Calculated properties

Task: estimate the r2SCAN with HSE06's shift result for a-Nb$_{0.7}$Si$_{0.22}$Ta$_{0.08}$O$_x$ (remark: a learned potential made the glass).
Answer: calculated optical band gap (Tauc) 4.318 eV and refractive index at 633 nm 2.042

Q: What does r2SCAN with HSE06's shift give for a-Si-Sr-B-O-N (cation ratio Si:Sr:B = 62:25:13, N/(N+O) = 0.39) (remark: a learned potential made the glass)?
A: The calculated optical band gap (Tauc) is 5.080 eV and the refractive index at 633 nm is 1.733.

Q: What does r2SCAN with HSE06's shift give for amorphous Sn55In24Hf14Zn7 oxide (remark: a learned potential made the glass)?
A: The calculated optical band gap (Tauc) is 2.725 eV and the refractive index at 633 nm is 2.052.

Q: What does r2SCAN with HSE06's shift give for a-Ge–Sb–Te–S (24 at.% Ge, 36 at.% Sb, 26 at.% Te and 14 at.% S) (remark: a learned potential made the glass; this method failed a lab check: Tauc gap, between like materials)?
A: The calculated optical band gap (Tauc) is 0.469 eV.

Q: What does r2SCAN with HSE06's shift give for a-B-Zr-Si-O-N (cation ratio B:Zr:Si = 66:22:12, N/(N+O) = 0.17) (remark: a learned potential made the glass)?
A: The calculated optical band gap (Tauc) is 4.758 eV and the refractive index at 633 nm is 1.761.

Q: What does r2SCAN with HSE06's shift give for a-Hf$_{0.54}$Al$_{0.19}$Si$_{0.19}$Sr$_{0.08}$O$_x$ (remark: a learned potential made the glass)?
A: The calculated optical band gap (Tauc) is 5.785 eV and the refractive index at 633 nm is 1.892.

Task: estimate the r2SCAN with HSE06's shift result for amorphous Ti65Hf25Y10 oxide (remark: a learned potential made the glass).
Answer: calculated optical band gap (Tauc) 4.226 eV and refractive index at 633 nm 2.279